DFT (r2SCAN) predicts that Nb14WGe [Cmmm] has an interband part of Im ε(ω) at a photon energy of 0.5 eV of 138, an interband part of Im ε(ω) at a photon energy of 0.75 eV of 71, an interband part of Im ε(ω) at a photon energy of 1 eV of 46, an interband part of Im ε(ω) at a photon energy of 1.25 eV of 34, an interband part of Im ε(ω) at a photon energy of 1.5 eV of 29 and an interband part of Im ε(ω) at a photon energy of 2 eV of 23.

DFT (r2SCAN) gives orthorhombic Nb2CuSi2 [Immm, #71] a ρ(300 K) for 8 nm × 8 nm wire (r2SCAN, SOC-corrected where applicable) of 32.0 μΩ·cm, an electron transport relaxation time τtr at 300 K (Drude model, r2SCAN, incl. any SOC correction) of 11.4 fs, a phonon contribution to the resistivity at 77 K from Ziman's formula with the r2SCAN functional and any spin-orbit coupling (SOC) correction of 2.87 μΩ·cm, an unscreened plasma frequency (r2SCAN, spin-orbit corrected where applicable) of 4.28 eV, a temperature coefficient of resistivity (TCR) due to electron-phonon scattering at 300 K of 0.385 % per K and a r2SCAN electrical resistivity anisotropy ratio (max/min, including any SOC correction) of 1.57.

DFT (r2SCAN) predicts that Hf3ZrAu2 [P4mm] has an interband part of Im ε(ω) at a photon energy of 3 eV of 19 and an interband part of Im ε(ω) at a photon energy of 5 eV of 7.6.

hybrid DFT (HSE06) gives MgCu2-type LaAl2 an average volume per atom of 22.4 Å³/atom.

DFT (r2SCAN) gives orthorhombic Zr3Cu3Zn8 [Immm, #71] an optical reflectivity R at 450 nm of 47 %, an optical reflectivity R at 550 nm of 50 %, an optical reflectivity R at 633 nm of 54 % and an optical reflectivity R at 650 nm of 55 %.

DFT (r2SCAN) predicts that Ba3LaInO6 [R-3c] (at 600 K) has a 50% quantile of the κL-weighted phonon frequency distribution of 47 cm⁻¹ and a 90% quantile of the κL-weighted phonon frequency distribution of 208 cm⁻¹.

When KIO2F2 (Pca21) is measured, the refractive index is 1.554 (at 1064 nm, least principal value) and the refractive index is 1.597 (at 1064 nm, greatest principal value). r2SCAN shifted to the HSE06 gap predicts that orthorhombic KIO2F2 [Pca2_1, #29] has a refractive index along the a axis at 589 nm of 1.73, a RI at 589 nm (along b) of 1.69 and a c-axis refractive index at 589 nm of 1.72.

r2SCAN+rVV10 gives orthorhombic Ba2ScAlTe5 [Cmc2_1, #36] an average Ba vibrational frequency ωav of 82 cm⁻¹, an average Sc vibrational frequency ωav of 173 cm⁻¹, an average Al vibrational frequency ωav of 268 cm⁻¹ and an average Te vibrational frequency ωav of 94 cm⁻¹.

DFT (r2SCAN) gives Ca2SnO4 [Cmce] a Sn 5s PDOS per atom integrated over occupied states of 0.7, a Sn 5s-band center vs. VBM (occupied states) of -6.30 eV, a Sn 5p PDOS per atom integrated over occupied states of 0.9, a Sn 5p-band center vs. VBM (occupied states) of -3.35 eV, an O 2p PDOS per atom integrated over occupied states of 5.2 and an O 2p-band center vs. VBM (occupied states) of -1.42 eV.

DFT (r2SCAN) gives tetragonal Mg2ZrAl [P4/mmm, #123] an interband part of Im ε(ω) at a photon energy of 0.5 eV of 29, an interband part of Im ε(ω) at a photon energy of 0.75 eV of 23, an interband part of Im ε(ω) at a photon energy of 1 eV of 20, an interband part of Im ε(ω) at a photon energy of 1.25 eV of 21, an interband part of Im ε(ω) at a photon energy of 1.5 eV of 21 and an interband part of Im ε(ω) at a photon energy of 2 eV of 18.

r2SCAN+rVV10 gives rhombohedral Mg2GaSbO6 [R3, #146] an average volume per atom of 10.3 Å³/atom.

DFT (r2SCAN) predicts that rhombohedral AgTaO3 [R3c, #161] has a NLO coefficient d_powder of 2.56 pm/V, a maximum SHG coefficient d for parallel pump and harmonic polarizations of 4.38 pm/V and a Miller's rule coefficient Δ of 0.022 pm/V.

DFT (r2SCAN) predicts that the (111) surface of orthorhombic MgCrO4 [Cmcm, #63] (non-spin-polarized) has a surface energy per unit area of 0.68 J m⁻².

DFT (r2SCAN) gives monoclinic CaGaTaO5 [C2/c, #15] (remark: without LO-TO splitting) a highest optical phonon frequency at Γ of 910 cm⁻¹.

hybrid DFT (HSE06) predicts that Cl on O's site in GeSi2O6 [C2/c] (site 8f at 0.11 0.12 0.55) has an ε(+1/0) − Ev of 4.12 eV, an Ec − ε(+1/0) of 2.51 eV, an ε(0/−1) − Ev of 4.51 eV and an Ec − ε(0/−1) of 2.12 eV.

r2SCAN+rVV10 gives rhombohedral ScSb3Te6 [R-3m, #166] an average Sc vibrational frequency ωav of 172 cm⁻¹, an average Sb vibrational frequency ωav of 93 cm⁻¹ and an average Te vibrational frequency ωav of 92 cm⁻¹.

DFT (r2SCAN) predicts that tetragonal Ba2Au3Zn4In [P-4m2, #115] has a Ba-site Vzz of 0.71 ×10²¹ V/m², an EFG asymmetry parameter η at the Ba site of 0.41, an unsigned quadrupole coupling constant (QCC) of Ba of 4.05 MHz, a highest NQR transition frequency for Ba of 2.08 MHz, an In-site Vzz of -10.8 ×10²¹ V/m² and an EFG asymmetry parameter η at the In site of 0.00.

hybrid DFT (HSE06) gives tetragonal Al4Nb7Mo [I4/mmm, #139] a frequency of the lowest Γ-point optical mode (negative values denote imaginary frequencies) of 64.46 cm⁻¹.

DFT (r2SCAN) predicts that rhombohedral SrCaF2 [R-3m, #166] has a lattice parameter a of 4.140 Å, a cell length c of 18.62 Å, a ρ_calc of 2.987 g/cm3, an average nearest-neighbor distance of 2.338 Å and a separation of the closest pair of atoms of 2.275 Å.

r2SCAN+rVV10 with HSE06 band edges predicts that Ge_P in hexagonal SrIn2P2 [P6_3/mmc, #194] (under the most favorable growth conditions for the defect) has a formation energy (charge 0, Fermi level at VBM) of 0.58 eV and a formation energy (charge -1, Fermi level at VBM) of 0.60 eV.

hybrid DFT (HSE06) gives tetragonal NaLi3GeO4 [I4_1/a, #88] a calculated Eg of 5.64 eV.

DFT (r2SCAN) predicts that tetragonal Rb2TeF6 [I4/m, #87] has an electron mass m* in the basal (ab) plane of 3.9 m0 and a me* along c of 1.7 m0.

DFT (r2SCAN) gives LuN [Fm-3m] (at 300 K) a 50% thermal conductivity accumulation frequency at 100 nm grain size of 130 cm⁻¹ and a 90% thermal conductivity accumulation frequency at 100 nm grain size of 378 cm⁻¹.

HSE06 with r2SCAN's spin-orbit shift predicts that BiOI on MoSeS has a calculated Eg(MoSeS) of 1.94 eV and a calculated Eg(BiOI) of 2.01 eV.

DFT (r2SCAN) gives MgPtO3 [R3c] an effective mass of holes in the a–b plane of 2.7 m0 and a hole mass parallel to the c-axis of 1.2 m0.

DFT (r2SCAN) predicts that ZrTi2AuO [P4/mmm] has a density of states at the Fermi level of 0.40 per eV per atom.

DFT (r2SCAN) predicts that hexagonal PdNi5 [P-6m2, #187] has a lattice parameter a of 2.551 Å, a cell length c of 12.21 Å, a ρ_calc of 9.646 g/cm3, an average nearest-neighbor distance of 2.455 Å and a separation of the closest pair of atoms of 2.432 Å.

DFT (r2SCAN) predicts that tetragonal Hf4ZrZn5 [P4/mmm, #123] has an interband part of Im ε(ω) at a photon energy of 3 eV of 14 and an interband part of Im ε(ω) at a photon energy of 5 eV of 7.1.

r2SCAN+rVV10 gives the (100) surface of orthorhombic Sr3Ag4Sb4 [Immm, #71] (outermost layer Sr3Ag4Sb4, subsurface Sr3Ag4Sb4) a vacuum work function of 3.79 eV.

DFT (r2SCAN) predicts that rhombohedral CoNi2CuAl4 [R-3m, #166] has a bulk modulus B of 163 GPa.

DFT (r2SCAN) gives cubic NbW [Fd-3m, #227] an electronic DOS in a window of about ±0.2 eV centered on the Fermi energy of 0.650 states/eV per atom and an avg. Fermi velocity vF of 7.293 10⁵ m/s.

r2SCAN+rVV10 predicts that a-B–C (68 at.% B and 32 at.% C, 1.972 g/cc) (remark: a learned potential made the glass; this method failed its lab check; its conductivities tend to be low) has a κAF(300 K) of 1.42 W m-1 K-1 and a thermal diffusivity a (T = 300 K) of 0.673 mm²/s.